DFT results

Formula; Symmetry; Theory; Remark; Result
strontium arsenide; Immm; DFT-LDA; -; unit-cell volume (Z = 2) 374.2 Å³
Zn4Er3Si4; P-6m2; DFT (r2SCAN); -; "volume of the unit cell 206.0 Å³; number of formula units Z 1"
VSr3AsO8; R3m; DFT (r2SCAN); -; cell volume V (hexagonal axes, Z = 3) 545.5 Å³
PtNiCo2; Cmcm; DFT (r2SCAN); -; "volume of the unit cell (16 atoms) 191.8 Å³; volume per atom 11.99 Å³"
BaYCuS3; Cmcm; DFT (PBEsol); -; "unit cell volume (24 atoms) 531.6 Å³; volume per atom 22.15 Å³"
AgCuS; Cmcm; PBEsol+D3; doubtful: it relaxed to a cell whose proportions differ from the given one's by over 8%; "unit cell volume (Z = 4) 197.4 Å³; volume per atom 16.45 Å³"
Cd3Li8K8S11; R3m; r2SCAN+rVV10; -; "unit-cell volume (hexagonal axes) 2034 Å³; number of atoms in the cell 90"
KLiTa2O6; Pmm2; SevenNet-0+D3(BJ) (machine-learned potential); -; "cell volume 127.1 Å³; number of atoms in the cell 10; volume per atom 12.71 Å³"
SnGe4Si; P2_1; DFT (PBE); -; conventional cell volume (12 atoms) 305.9 Å³
AgKCsF6; Cm; DFT (r2SCAN); -; "unit-cell volume 313.7 Å³; number of formula units Z 2; volume per atom 17.43 Å³"
braunite Mn7SiO12; -; vdW-DF3-opt2; -; "cell volume V (Z = 8) 1659 Å³; volume per atom 10.37 Å³"
CuNbSiSb; Cmcm; DFT (r2SCAN); -; unit cell volume (160 atoms) 2658 Å³
Al3Fe2RhZr3; P-62m; hybrid DFT (HSE06); -; "unit-cell volume (Z = 1) 144.0 Å³; volume per atom 15.99 Å³"
EuPt2; Fd-3m; DFT (r2SCAN); -; unit cell volume (Z = 8) 464.1 Å³
MoTa3AsP3; Amm2; DFT (PBEsol); -; "unit cell volume (Z = 2) 248.5 Å³; volume per atom 15.53 Å³"
In3NiSc12; P4/mmm; DFT (r2SCAN); -; "unit-cell volume 355.8 Å³; number of formula units Z 1; volume per atom 22.24 Å³"
Cr3Ni3Pd; Cm; DFT (r2SCAN); -; "conventional cell volume 173.6 Å³; number of atoms in the cell 14"
SnCaO2; P4mm; PBEsol+D3(BJ); doubtful: it relaxed to a cell whose proportions differ from the given one's by over 8%; "volume of the conventional unit cell 62.91 Å³; number of atoms in the cell 4"
Al3Ni2CoZr3; P-62m; BEEF-vdW; -; "cell volume 144.7 Å³; number of formula units Z 1"
Li3BaAg; P63/mmc; r2SCAN+rVV10; -; "volume of the unit cell (30 atoms) 779.1 Å³; volume per atom 25.97 Å³"
NpMnCuS4; Imma; DFT (r2SCAN); -; "unit cell volume 576.0 Å³; number of atoms in the cell 28; volume per atom 20.57 Å³"
SnSi3; P-4m2; PET-OMat-S (machine-learned potential); -; "unit cell volume (4 atoms) 95.26 Å³; volume per atom 23.82 Å³"
Ti3TaAl4; C2; BEEF-vdW; -; unit-cell volume (16 atoms) 262.9 Å³
Al8CdMgSr2; Immm; SevenNet-l3i5 (machine-learned potential); -; "volume of the unit cell 543.7 Å³; number of formula units Z 2"